Calculated properties

Calculations on Na3MoS3 (C2/m) with DFT (r2SCAN) yield a unit-cell volume (28 atoms) of 641.2 Å³.
Calculations on NaBiO2 (R-3m) with DFT (r2SCAN) yield a volume of the conventional unit cell (hexagonal axes) of 180.4 Å³ and a number of atoms in the cell of 12.
With PET-OMat-S (machine-learned potential), we obtain for monoclinic PdPt6 (No. 12) a unit cell volume (14 atoms) of 217.9 Å³.
Calculations on tetragonal Rb2WBr2I4 (No. 139) with DFT (r2SCAN) yield a volume of the conventional unit cell (18 atoms) of 691.9 Å³.